Computed values

| compound | symmetry | system | method | remark | result |
|---|---|---|---|---|---|
| Tl4Mo5O17 | P-1 | - | DFT (r2SCAN) | - | average Bader volume per Tl atom 29.3 Å^3; average Bader volume per Mo atom 9.6 Å^3; average Bader volume per O atom 15.4 Å^3 |
| Au2MgHF11 | P21/c, #14 | - | r2SCAN+rVV10 shifted to the HSE06 gap | - | static refractive index n(0) 1.65; high-frequency dielectric constant ε_∞ 2.73; refractive index at 589 nm 1.69; long-wavelength Δn 0.045; 589 nm birefringence 0.045; Abbe number V_d 26 |
| LaIrPt | Imma | on the lattice of LaIrNi | MS-B86bl | - | density of states N(E) averaged over approximately E_F ± 0.2 eV 0.597 states/eV per atom |
| (10-2)-oriented SrCoC2O6 surface | P-1, #2 | outermost layer O, subsurface O and SrCoC2O2 | r2SCAN+U | - | surface energy γ 0.5 J m-2 |
| TaMnNi | Imma | - | DFT (r2SCAN) | - | bulk modulus 185 GPa |
| La5As4Br | I4/m, #87 | - | r2SCAN+rVV10 | - | Br quadrupolar coupling magnitude 9.31 MHz; highest-frequency Br NQR line 4.66 MHz |
| intermetallic Ba2CuAu | R3m, #160 | - | DFT (PBEsol) | - | bulk modulus 19 GPa |
| intermetallic YMg16Al12 | I-43m, #217 | - | DFT (r2SCAN) | - | N(E_F) 0.39 per eV per atom |
| intermetallic LaZn5 | P6/mmm, #191 | - | DFT (r2SCAN) | - | EFG tensor eigenvalue V_zz for La -1.10 ×10²¹ V/m²; La-site field-gradient asymmetry parameter 0.00; La quadrupolar coupling magnitude 5.46 MHz; highest-frequency La NQR line 1.17 MHz |
| non-crystalline Ge25Sb9Se61Te5 | - | - | r2SCAN+rVV10 | a learned potential made the glass | harmonic specific heat at 100 K 0.206 J/g·K; harmonic specific heat at 150 K 0.246 J/g·K; harmonic specific heat at 200 K 0.266 J/g·K; harmonic specific heat at 250 K 0.276 J/g·K; harmonic specific heat at room temperature 0.283 J/g·K; harmonic specific heat at 400 K 0.289 J/g·K |
| Be4Te3Se | Amm2, #38 | - | r2SCAN+D3(BJ)-ATM | - | lowest ω_opt(Γ) (< 0 if imaginary) 24.21 1/cm; ε_∞ (isotropic average) 6.328; directionally averaged long-wavelength refractive index 2.515 |
| La2MgPt3P4 | P-4m2 | - | DFT (r2SCAN) | - | La 5d PDOS at E_F (states/eV/La atom) 0.32; La 4f PDOS at E_F (states/eV/La atom) 0.094; Pt 5d PDOS at E_F (states/eV/Pt atom) 0.25; P 3p PDOS at E_F (states/eV/P atom) 0.22 |
| BaV6O11 (barium vanadium oxide) | Cmcm, #63 | - | r2SCAN+U | - | F_vib(50 K) 67 meV per atom; F_vib(100 K) 66 meV per atom; F_vib(200 K) 59 meV per atom; F_vib(298 K) 44 meV per atom; F_vib(600 K) -36 meV per atom; F_vib(1000 K) -198 meV per atom |
| C16H14Cl2N2O2 | P21/c, #14 | - | r2SCAN+rVV10 | - | distance to the convex hull 248 meV per atom; E_coh per atom 5.02 eV atom⁻¹; density 1.58 g cm⁻³ |
| γ-lead tetragermanate | - | - | DFT (r2SCAN) | doubtful | effective mass of electrons 1.37 m_e |
| AuYBaTeSe2 | Cmcm, #63 | - | r2SCAN+rVV10 | elastically unstable | elastic stiffness constant C11 105 GPa; elastic stiffness constant C12 36.2 GPa; elastic stiffness constant C13 15.9 GPa; elastic stiffness constant C22 63.3 GPa; elastic stiffness constant C23 22.5 GPa; elastic stiffness constant C33 81.7 GPa |